We ran r²SCAN on Hf4IrBi2 intermetallic (space group I4/mcm) and found that its energy above the convex hull is 0.0 meV atom⁻¹, its cohesive energy is 5.81 eV/atom, its DOS at EF is 0.37 per eV per atom, its Sommerfeld constant without mass enhancement is 6.16 mJ/(mol K²), its D_calc is 13.45 g/cc and its spin-orbit-corrected formation energy per atom is -0.495 eV/atom. When Zr6Fe2Pt (space group Immm) is calculated with r²SCAN, the energy above the convex hull is 113 meV atom⁻¹, the cohesive energy is 5.69 eV/atom, the DOS at EF is 0.82 per eV per atom, the Sommerfeld constant without mass enhancement is 17.28 mJ/(mol K²), the D_calc is 8.14 g/cc and the spin-orbit-corrected formation energy per atom is -0.234 eV/atom. When the cesium technetium cobalt phosphide CsTcCoP2 (space group I-4m2) is calculated with r²SCAN, the energy above the convex hull is 0.0 meV atom⁻¹, the cohesive energy is 4.28 eV/atom, the DOS at EF is 0.54 per eV per atom, the Sommerfeld constant without mass enhancement is 6.35 mJ/(mol K²) and the D_calc is 5.29 g/cc. When LaAl3 (space group Cmcm) is calculated with r²SCAN, the energy above the convex hull is 9 meV atom⁻¹, the cohesive energy is 4.15 eV/atom, the DOS at EF is 0.22 per eV per atom, the Sommerfeld constant without mass enhancement is 2.04 mJ/(mol K²) and the D_calc is 4.03 g/cc. When LaAl3 (P63/mmc) is measured, the density is 4.12 g/cm³ (X-ray density). When Heusler DyAu2In is calculated with r²SCAN (remark: 4f levels left out), the energy above the convex hull is 0.0 meV atom⁻¹, the DOS at EF is 0.38 per eV per atom, the Sommerfeld constant without mass enhancement is 3.56 mJ/(mol K²), the D_calc is 13.38 g/cc and the spin-orbit-corrected formation energy per atom is -0.792 eV/atom. When the strontium calcium platinum oxide Sr2CaPtO6 (space group P21/c) is calculated with r²SCAN, the energy above the convex hull is 26 meV atom⁻¹, the cohesive energy is 5.00 eV/atom, the DOS at EF is 0.38 per eV per atom, the Sommerfeld constant without mass enhancement is 8.9 mJ/(mol K²), the D_calc is 6.09 g/cc and the spin-orbit-corrected formation energy per atom is -2.180 eV/atom. When ScHfMn4 intermetallic (space group F-43m) is calculated with r²SCAN, the energy above the convex hull is 38 meV atom⁻¹, the cohesive energy is 4.01 eV/atom, the DOS at EF is 0.63 per eV per atom, the Sommerfeld constant without mass enhancement is 8.94 mJ/(mol K²), the D_calc is 7.66 g/cc and the spin-orbit-corrected formation energy per atom is -0.129 eV/atom. When the barium rhodium niobium oxide Ba2RhNbO6 (space group Fm-3m) is calculated with GGA-PBEsol, the lowest zone-center optical phonon frequency (negative if imaginary) is 121.7 1/cm, the average linear CTE at room temperature is 7.459 ppm/°C, the macroscopic Grüneisen parameter at room temperature is 1.590, the isobaric heat capacity Cp at room temperature is 201.6 J/(mol K) and the third-law entropy at 298.15 K is 216.3 J/(mol K). When Ni2Al intermetallic (space group I4/mcm) is calculated with PBEsol+DMFT, the γ is 6.021 mJ/(mol K²). When FeNiGa2 intermetallic (space group P4/mmm) is calculated with PBEsol+DMFT, the γ is 7.720 mJ/(mol K²). We ran r²SCAN on bridgmanite (MgSiO3) (space group Pnma) and found that its isochoric molar heat capacity at 50 K is 2.5 J/(mol K), its isochoric molar heat capacity at 100 K is 17.0 J/(mol K), its isochoric molar heat capacity at 200 K is 54.5 J/(mol K), its isochoric molar heat capacity at 298 K is 80.5 J/(mol K), its isochoric molar heat capacity at 600 K is 110.0 J/(mol K) and its isochoric molar heat capacity at 1000 K is 119.0 J/(mol K). In the lab, it shows a heat capacity of 79.8 J/(mol K) (perovskite, 298 K). We ran PBEsol+DMFT on LiZrPdAl intermetallic (space group P42/mmc) and found that its γ is 4.432 mJ/(mol K²). When Ta3TiMn8Al4 intermetallic (space group Pm-3m) is calculated with PBEsol+DMFT, the γ is 140.11 mJ/(mol K²). We ran r²SCAN on MnGa3 intermetallic (space group Pnma) and found that its energy above the convex hull is 77 meV atom⁻¹, its cohesive energy is 3.01 eV/atom, its DOS at EF is 0.32 per eV per atom, its Sommerfeld constant without mass enhancement is 3.04 mJ/(mol K²) and its D_calc is 6.92 g/cc. We ran GGA-PBEsol on the scandium yttrium nitride ScYN2 (space group P-3m1) and found that its lowest zone-center optical phonon frequency (negative if imaginary) is 92.69 1/cm, its average linear CTE at room temperature is 8.787 ppm/°C, its macroscopic Grüneisen parameter at room temperature is 1.883, its isobaric heat capacity Cp at room temperature is 81.64 J/(mol K) and its third-law entropy at 298.15 K is 77.64 J/(mol K). We ran r²SCAN on Ba3Au4 intermetallic (space group Immm) and found that its energy above the convex hull is 2 meV atom⁻¹, its cohesive energy is 3.63 eV/atom, its DOS at EF is 0.65 per eV per atom, its Sommerfeld constant without mass enhancement is 10.78 mJ/(mol K²), its D_calc is 8.93 g/cc and its spin-orbit-corrected formation energy per atom is -0.785 eV/atom. When a (10-10) slab of manganese aluminum oxide Mn2AlO6 (thickness ≈ 8 Å, indices referred to the ordered cell, Zn substituted for the outermost Mn) is calculated with PBEsol+DMFT, the γ is 50.652 mJ/(mol K²). We ran r²SCAN on Pd4Au4In intermetallic (space group I4/mmm) and found that its energy above the convex hull is 19 meV atom⁻¹, its cohesive energy is 3.87 eV/atom, its DOS at EF is 0.36 per eV per atom, its Sommerfeld constant without mass enhancement is 7.65 mJ/(mol K²), its D_calc is 14.84 g/cc and its spin-orbit-corrected formation energy per atom is -0.267 eV/atom. When the silver cobalt sulfide AgCoS2 (space group R-3m) is calculated with r²SCAN, the isochoric molar heat capacity at 50 K is 22.0 J/(mol K), the isochoric molar heat capacity at 100 K is 44.0 J/(mol K), the isochoric molar heat capacity at 200 K is 74.8 J/(mol K), the isochoric molar heat capacity at 298 K is 86.8 J/(mol K), the isochoric molar heat capacity at 600 K is 96.4 J/(mol K) and the isochoric molar heat capacity at 1000 K is 98.4 J/(mol K). We ran r²SCAN on ScNi4Cu8 intermetallic (space group I4/mmm) and found that its energy above the convex hull is 68 meV atom⁻¹, its cohesive energy is 4.20 eV/atom, its DOS at EF is 0.48 per eV per atom, its Sommerfeld constant without mass enhancement is 14.7 mJ/(mol K²) and its D_calc is 8.32 g/cc. We ran r²SCAN on V3MoRu intermetallic (space group C2/m) and found that its energy above the convex hull is 0.0 meV atom⁻¹, its cohesive energy is 5.49 eV/atom, its DOS at EF is 0.55 per eV per atom, its Sommerfeld constant without mass enhancement is 6.45 mJ/(mol K²) and its D_calc is 8.51 g/cc. When 1T'-WTe2 (space group P21/m) is calculated with r2SCAN+rVV10, the energy above the convex hull is 0.0 meV atom⁻¹, the cohesive energy is 4.58 eV/atom, the DOS at EF is 0.13 per eV per atom, the Sommerfeld constant without mass enhancement is 0.93 mJ/(mol K²), the D_calc is 9.23 g/cc and the spin-orbit-corrected formation energy per atom is -0.097 eV/atom. Experiment gives WTe2 (Pmn21) a density of 9.43 g/cm³ and a formation enthalpy of -38 kJ/mol (single crystal, 298.15 K, fluorine combustion calorimetry). When Ag5ZnAl2 (space group Pbam) is calculated with r²SCAN, the energy above the convex hull is 26 meV atom⁻¹, the cohesive energy is 2.91 eV/atom, the DOS at EF is 0.22 per eV per atom, the Sommerfeld constant without mass enhancement is 4.08 mJ/(mol K²) and the D_calc is 8.43 g/cc. When MgGaAl intermetallic (space group Pnma) is calculated with r²SCAN, the energy above the convex hull is 0.0 meV atom⁻¹, the cohesive energy is 2.83 eV/atom, the DOS at EF is 0.28 per eV per atom, the Sommerfeld constant without mass enhancement is 2.01 mJ/(mol K²) and the D_calc is 3.66 g/cc.